Calculated properties

Q: What does r2SCAN+rVV10 give for an Im3̄m Fe(100)/P4/nmm PbClF(001) junction?
A: The shortest distance across is 2.62 Å and the interface dipole is -0.374 eV.

Task: estimate the r2SCAN+rVV10 result for a Fm3̄m Pd(110)/F4̄3m AgI(110) junction.
Answer: shortest distance across 2.63 Å and interface dipole -1.12 eV